First-principles data

At the r2SCAN level, ordered FeGa₀.₅Al₀.₅ (Pmmm, No. 47) shows a shear modulus of 70 GPa.
According to PBEsol, In₈N₅P₃ (P3m1, No. 156) has a bulk modulus of 96 GPa.
According to r2SCAN, a neutral Ge monovacancy in BaInAuGe₂ (I4mm, No. 107) (25-atom supercell, referenced to the pure elements) has a formation energy of 0.6 eV.
According to r2SCAN with HSE06 band edges, substitutional Ta on the Ti site in Ti₂O(PO₄)₂ (P-1, No. 2) (crystallographic site 2i, (x, y, z) = (0.28, 0.77, 0.15)) (remark: further charges may be stable) has a transition level above valence band (+1/0) of 3.54 eV and a transition level below conduction band (+1/0) of 1.25 eV.
According to r2SCAN, YPt₃Al₉ (R32, No. 155) has a colour CIELAB (L*) of 74, a colour CIELAB (a*) of 2, a colour CIELAB (b*) of -2 and a colour CIELAB (C*) of 3.
According to r2SCAN, Na₂ScInO₄ (P2/m, No. 10) has a mean electron effective mass of 0.38 electron masses.
According to r2SCAN, FeU₂S₅ (C2/c, No. 15) (calculated at 600 K) has a frequency below which heat is carried (50%) of 38 cm-1 and a frequency below which heat is carried (90%) of 97 cm-1.
According to r2SCAN, Pb(HF₂)₂ (Fddd, No. 70) has a field gradient Vzz (Pb) of 2.95 ×10²¹ V/m², a field gradient's asymmetry (Pb) of 0.88, a field gradient Vzz (H) of 0.89 ×10²¹ V/m², a field gradient's asymmetry (H) of 0.00, a quadrupole coupling size (H) of 0.061 MHz and a highest NQR line (H) of 0.046 MHz.
According to MACE-MPA-0+D3(BJ) (machine-learned potential), the (0 1 0) facet of Ba₂Y₂O₅ (C2/m, No. 12) (6.4-Å-thick slab) has a surface energy of 1.0 J/m².
According to r2SCAN, AgAl₃ (P-1, No. 2) has a theoretical band gap of 0.0 eV.
According to r2SCAN, Sc₄C₂AsS (P-6m2, No. 187) has a shear modulus of 83.9 GPa, a Young's modulus of 206 GPa, a Poisson ratio of 0.23, a density of 4.08 g/cm³, a hydrostatic bulk modulus of 126 GPa and a universal anisotropy index of 0.06.
At the r2SCAN level, Fr2NaGaCl6 (Fm-3m) shows a r2SCAN gap without the coupling of 3.39 eV.